Simulation summary

Within r2SCANh, of the electrons alone, at long wavelengths, STGS (Sr₃Ga₃TaSi₂O₁₄) (P321, no. 150) is found to have a birefringence of 0.053 and a refractive index of 1.767.
Zn₄CdSe₄S (R3m, no. 160) (temperature: 300) was studied in Boltzmann equation in r2SCAN, where its mean lattice thermal conductivity at 300 K by the Boltzmann equation in r2SCAN equals 10.31 W/(m K), its lattice thermal conductivity in its worst direction at 300 K by the Boltzmann equation in r2SCAN equals 7.83 W/(m K), its ratio of the best direction's lattice thermal conductivity to the worst's at 300 K by the Boltzmann equation in r2SCAN equals 1.48, its mean width of the phonons, as a share of their frequency, in r2SCAN at 300 K equals 1.0 % and its share of the lattice thermal conductivity that is tunnelling between modes at 300 K by the Boltzmann equation in r2SCAN equals 1.00 %.
Within DFT-LDA, the (010) facet of cobalt phosphoselenide (CoPSe) (Pca2₁, no. 29) (11.1 Å film) is found to have a surface ionization energy of 5.48 eV.
Within r2SCAN meta-GGA, AuAgK₂F₆ (I4/mmm, no. 139) is found to have a volume of 17.5 Å³/atom.
Within r2SCAN meta-GGA, MgCa₆Sr (Amm2, no. 38) is found to have a site moments (Mg) of 0.16 μB.
The (110) facet of YCs₃F₆ (Ia3̄, no. 206) was studied in r2SCAN+rVV10, where its surface energy equals 0.32 J/m2.
C10H7ClN2 (P21/c) was studied in r2SCAN+rVV10, where its energy above hull equals 293 meV/atom, its cohesive energy equals 5.21 eV/atom and its density equals 1.47 g/cm³.
Na₄OBr₂ (I4/mmm, no. 139) was studied in HSE06 hybrid DFT, where its calculated band gap equals 3.46 eV.
Within SCAN+rVV10, VMgO₃ (Cmcm, no. 63) (-3% uniaxial strain along [001]) is found to have a largest spin moment on one atom of 1.010 μB.
Within r2SCAN meta-GGA, AgRbC₂ (P4/mmm, no. 123) is found to have a lowest optical phonon at the zone centre (negative if imaginary) of 42.51 cm⁻¹, a mean electronic relative permittivity of 3.160, a long-wavelength refractive index (mean over directions) of 1.778 and a birefringence (extraordinary less ordinary index) of 0.449.
Within r2SCAN+rVV10, the tetragonal ZnSnAs₂(100)/tetragonal MgGeAs₂(001) interface is found to have a shortest distance across of 2.41 Å.
monoclinic arsenic triselenide (P2₁/c, no. 14) was studied in r2SCAN+rVV10, where its density equals 4.91 g/cm³, its energy above competing phases equals -34 meV/atom and its cohesive energy equals 2.98 eV/atom. Experiment gives As2Se3 (P21/c) a density of 4.85 g/cm³ (monoclinic, single crystal, 293 K). Experiment gives As2Se3 (phase not stated) a cohesive energy of 2.93 eV per atom (heats of formation).